{"compound": "triclinic MgZn3Cd6S2Te8", "space_group": "P1, No. 1", "method": "DFT (r2SCAN)", "cell volume (20 atoms) [Å³]": 614.3}
{"compound": "monoclinic Cu5Zn4Te3O18", "space_group": "C2/c, No. 15", "method": "r2SCAN+U", "cell volume (120 atoms) [Å³]": 1345, "volume per atom [Å³]": 11.21}
{"compound": "monoclinic Cd2Mg3HgZn2S8", "space_group": "C2, No. 5", "method": "DFT-PBEsol", "unit cell volume [Å³]": 720.3, "number of atoms in the cell": 32}
{"compound": "rhombohedral Li2TaNbO6", "space_group": "R3, No. 146", "method": "DFT-PBE", "conventional cell volume (hexagonal axes) [Å³]": 345.0, "number of formula units Z": 3}